defect chalcopyrite HgAl$_2$S$_4$ was studied in MACE-MPA-0 (machine-learned potential), where its cell volume V equals 327.9 Å³ and its number of formula units Z equals 2. zinc-blende boron phosphide was studied in r2SCAN meta-GGA, where its unit cell volume equals 93.37 Å³ and its number of formula units Z equals 4. AuAlGeSe4 in I-4 was studied in HSE06 hybrid DFT, where its unit cell volume equals 349.6 Å³, its number of atoms in the cell equals 14 and its volume per atom equals 24.97 Å³. Within r2SCAN meta-GGA, Mg2Hf5O12 in P-1 is found to have a unit cell volume (19 atoms) of 219.3 Å³. Within DFT (PBE), V$_2$S$_5$ (vanadium pentasulfide) in Pmmn, No. 59 is found to have a cell volume V of 397.5 Å³ and a number of atoms in the cell of 14. Within r2SCAN meta-GGA, Ga$_4$Al$_2$N$_5$P in Cm, No. 8 is found to have a cell volume (24 atoms) of 298.1 Å³. Zr$_3$AlC in Pm$\bar{3}$m, No. 221 was studied in r2SCAN meta-GGA, where its volume of the conventional unit cell (Z = 1) equals 92.28 Å³. CsLiZnF$_6$ in P312, No. 149 was studied in DFT-LDA (remark: doubtful: it relaxed to a cell whose proportions differ from the given one's by over 8%), where its volume of the unit cell (Z = 1) equals 130.3 Å³ and its volume per atom equals 14.47 Å³. Within DFT (PBEsol), NbCoMo$_4$ in Cmm2, No. 35 is found to have a conventional cell volume of 177.2 Å³ and a number of formula units Z of 2. Within r2SCAN meta-GGA, Nb$_5$Si$_3$ (pentaniobium trisilicide) in I4/mcm, No. 140 is found to have a unit cell volume (32 atoms) of 511.4 Å³. Within r2SCAN+rVV10, KSrIr in P$\bar{3}$m1, No. 164 is found to have a volume of the unit cell (12 atoms) of 526.1 Å³. CoPdGeSi in P4mm was studied in DFT (PBE), where its volume of the unit cell (4 atoms) equals 54.82 Å³. Within HSEsol, Cd$_3$ZnSe$_4$ in P$\bar{4}$3m, No. 215 is found to have a unit cell volume of 211.5 Å³ and a number of formula units Z of 1. Within DFT (PBE), Sc$_4$Ir$_2$InAl in Pmmm, No. 47 is found to have a unit cell volume (8 atoms) of 153.3 Å³. Within r2SCAN meta-GGA, NiPtCo$_2$Al$_8$ in P422, No. 89 is found to have a conventional cell volume (12 atoms) of 172.5 Å³. Within DFT (PBEsol), Ta$_3$Al$_5$ in Fmm2, No. 42 is found to have a volume of the conventional unit cell of 526.8 Å³ and a number of atoms in the cell of 32.